Simulation summary

We ran DFT (r2SCAN) on tetragonal copper zinc silicide (Cu$_{5}$Zn$_{2}$Si) (I4/mmm) and found that its real part ε$_{1}$ of the complex permittivity for 633 nm light is -9.1 and its dielectric loss factor ε″ at 633 nm wavelength is 13.

When orthorhombic Ti$_{3}$CBi (Cmcm) is calculated with DFT (r2SCAN), the real part ε$_{1}$ of the complex permittivity for 633 nm light is 3.1 and the dielectric loss factor ε″ at 633 nm wavelength is 16.